* La2SnO in P4/nmm: r2SCAN+rVV10 modulus of elasticity in shear 32 GPa, E-modulus 85 GPa
* HgAsP in Pna21: r2SCAN+rVV10 modulus of elasticity in shear 25 GPa, E-modulus 65 GPa
* ScPt4In3 in I4/mmm: r2SCAN modulus of elasticity in shear 25.5 GPa, E-modulus 72.5 GPa, ν 0.42, crystallographic density D_x 13.8 g/cm^3, bulk modulus under hydrostatic loading 158 GPa, universal elastic anisotropy (A_U) 21
* CsVPS5 in P-1: r2SCAN+rVV10 modulus of elasticity in shear 6.8 GPa, E-modulus 17.3 GPa, ν 0.27, crystallographic density D_x 3.03 g/cm^3, bulk modulus under hydrostatic loading 7.9 GPa, universal elastic anisotropy (A_U) 12
* Sc3V2Si3 in P6_3/mcm: r2SCAN modulus of elasticity in shear 89 GPa, E-modulus 206 GPa
* Sn2TeS3 in C2/m: r2SCAN+rVV10 modulus of elasticity in shear 19.2 GPa, E-modulus 47.8 GPa, ν 0.25, crystallographic density D_x 4.97 g/cm^3, bulk modulus under hydrostatic loading 22.8 GPa, universal elastic anisotropy (A_U) 4.6
* Mo2RuB2 in Pnnm: r2SCAN modulus of elasticity in shear 167 GPa, E-modulus 426 GPa
* BaSnTeO6 in P312: r2SCAN modulus of elasticity in shear 41 GPa, E-modulus 108 GPa
* Ti2AsSe2 in R-3m: r2SCAN+rVV10 modulus of elasticity in shear 31.2 GPa, E-modulus 77.7 GPa, ν 0.25, crystallographic density D_x 5.43 g/cm^3, bulk modulus under hydrostatic loading 45.5 GPa, universal elastic anisotropy (A_U) 2.1
* PaSc3Ru3 in R3m: r2SCAN modulus of elasticity in shear 51 GPa, E-modulus 136 GPa
* SrRh4As12 in Im-3: r2SCAN modulus of elasticity in shear 67.0 GPa, E-modulus 169 GPa, ν 0.26, crystallographic density D_x 7.29 g/cm^3, bulk modulus under hydrostatic loading 119 GPa, universal elastic anisotropy (A_U) 0.05
* Hf3TeO8 in P2_1/c: r2SCAN modulus of elasticity in shear 32 GPa, E-modulus 86 GPa
* LiSrCoF6 in P2_1/c: r2SCAN+U modulus of elasticity in shear 26.3 GPa, E-modulus 68.3 GPa, ν 0.30, crystallographic density D_x 3.80 g/cm^3, bulk modulus under hydrostatic loading 56.4 GPa, universal elastic anisotropy (A_U) 0.83
* Sc8P3OS4 in R-3m: r2SCAN modulus of elasticity in shear 72.9 GPa, E-modulus 178 GPa, ν 0.22, crystallographic density D_x 3.57 g/cm^3, bulk modulus under hydrostatic loading 107 GPa, universal elastic anisotropy (A_U) 0.31
* Ba2AlSn3 in Cm: r2SCAN modulus of elasticity in shear 25.3 GPa, E-modulus 62.0 GPa, ν 0.22, crystallographic density D_x 5.29 g/cm^3, bulk modulus under hydrostatic loading 36.2 GPa, universal elastic anisotropy (A_U) 1.1
* aluminium sulfide in R-3c: r2SCAN modulus of elasticity in shear 59.7 GPa, E-modulus 151 GPa, ν 0.26, crystallographic density D_x 2.89 g/cm^3, bulk modulus under hydrostatic loading 106 GPa, universal elastic anisotropy (A_U) 0.06 [lab value: density 2.36 g/cm³ (γ)]